DFT results

We ran HSE06+D3 on ThCuAsO in P4/nmm and found that its volume of the conventional unit cell is 126.8 Å³, its number of atoms in the cell is 8 and its volume per atom is 15.85 Å³.
We ran r²SCAN+rVV10 on C$_{18}$H$_{16}$ClNO in P2$_{1}$, No. 4 and found that its unit cell volume (Z = 2) is 711.9 Å³ and its volume per atom is 9.620 Å³.
We ran r2SCAN on Y$_{2}$CoRu$_{3}$ in R-3m, No. 166 and found that its unit cell volume (hexagonal axes, Z = 3) is 308.7 Å³.
When CdHgBeTe$_{3}$ in P3m1, No. 156 is calculated with PBE, the volume of the unit cell (Z = 1) is 191.3 Å³.
We ran PBEsol on Mo$_{3}$CrRh$_{11}$Pt in Amm2, No. 38 and found that its volume of the unit cell (Z = 2) is 438.7 Å³ and its volume per atom is 13.71 Å³.
When Mo$_{3}$Fe$_{3}$Sn$_{2}$ in R-3m, No. 166 is calculated with MACE-MPA-0 (machine-learned potential), the cell volume (hexagonal axes) is 357.6 Å³ and the number of atoms in the cell is 24.
When La$_{2}$YAlO$_{6}$ in Pm, No. 6 is calculated with SevenNet-l3i5 (machine-learned potential), the conventional cell volume (Z = 1) is 172.2 Å³.
When GaInNAs in Pmn21 is calculated with PBEsol, the conventional cell volume is 149.0 Å³ and the number of atoms in the cell is 8.
We ran r2SCAN on RbNaMgSb in P4/nmm, No. 129 and found that its volume of the unit cell (Z = 2) is 331.2 Å³.
When chalcopyrite cadmium germanium phosphide in I-42d, No. 122 is calculated with PET-MAD-S 1.6 (machine-learned potential), the unit-cell volume is 360.0 Å³, the number of formula units Z is 4 and the volume per atom is 22.50 Å³.
When 9R-barium manganite in R-3m, No. 166 is calculated with r2SCAN, the unit cell volume (hexagonal axes) is 579.6 Å³ and the number of atoms in the cell is 45.
We ran r2SCAN on Sr$_{3}$Rh$_{2}$P in R-3c, No. 167 and found that its unit cell volume (hexagonal axes, 36 atoms) is 963.4 Å³.
When V3Co in P63/mmc is calculated with PBEsol, the unit cell volume is 99.26 Å³, the number of formula units Z is 2 and the volume per atom is 12.41 Å³.
We ran r²SCAN+rVV10 on RhZn$_{6}$GaSb$_{8}$ in P1, No. 1 and found that its cell volume V (16 atoms) is 380.0 Å³ and its volume per atom is 23.75 Å³.
We ran r²SCAN+rVV10 on Nb$_{2}$MoO$_{8}$ in P1, No. 1 and found that its unit-cell volume is 153.7 Å³ and its number of atoms in the cell is 11.
We ran r2SCAN on Zr$_{24}$Au$_{10}$C$_{12}$PS in P2$_{1}$/m, No. 11 and found that its conventional cell volume is 1612 Å³ and its number of atoms in the cell is 96.
When defect chalcopyrite HgAl$_{2}$Se$_{4}$ is calculated with MACE-MPA-0 (machine-learned potential), the volume of the unit cell is 378.1 Å³, the number of formula units Z is 2 and the volume per atom is 27.00 Å³.
When naquite (iron monosilicide) is calculated with r2SCAN, the unit cell volume (8 atoms) is 85.45 Å³ and the volume per atom is 10.68 Å³.
We ran HSE06 on TaW$_{5}$ in Cmmm, No. 65 and found that its conventional cell volume (12 atoms) is 193.2 Å³ and its volume per atom is 16.10 Å³.
We ran r2SCAN on Ba$_{4}$CrCuF$_{12}$ in C2/m, No. 12 and found that its volume of the unit cell is 562.0 Å³ and its number of atoms in the cell is 36.
When ZrTi$_{3}$Si$_{4}$ in P2$_{1}$/m, No. 11 is calculated with SevenNet-l3i5 (machine-learned potential), the unit cell volume is 251.6 Å³ and the number of formula units Z is 2.
We ran r2SCAN on Ca$_{3}$SiS in P3m1, No. 156 and found that its cell volume V (5 atoms) is 142.3 Å³.
When pseudo-hollandite TlCr$_{5}$Se$_{8}$ is calculated with PBE+D3 (remark: D3 may have made this false), the unit cell volume (28 atoms) is 588.0 Å³.
We ran SevenNet-l3i5 (machine-learned potential) on Ge$_{3}$Si$_{5}$ in Cm, No. 8 and found that its volume of the conventional unit cell is 344.7 Å³, its number of formula units Z is 2 and its volume per atom is 21.54 Å³.